DFT results

compound  symmetry  theory  free-carrier plasma frequency [eV]  rms band velocity at the Fermi level [×10⁵ m/s]  ρ0 × λ [×10⁻¹⁶ Ω m²]  ωp,min [eV]  maximum plasma energy ħω_p [eV]  ρλ product along the best axis [×10⁻¹⁶ Ω m²]
Zr₄MoPd₃ intermetallic  P4/mmm, tetragonal  DFT-r2SCAN  4.47  3.89  10.3  3.98  4.69  9.37